Simulation summary

crystal	symmetry	functional	N(E) within ~0.4 eV of EF [states/eV per atom]
Ag₇AuSn	Imm2	SCAN	0.260